According to r²SCAN+U, trigonal CaMnRuO₆ [P312, no. 149] has a C_V at 50 K of 22.5 J/(mol K), a C_V at 100 K of 65.7 J/(mol K), a C_V at 200 K of 132.3 J/(mol K), a C_V at 298 K of 170.1 J/(mol K), a C_V at 600 K of 207.9 J/(mol K) and a C_V at 1000 K of 217.8 J/(mol K).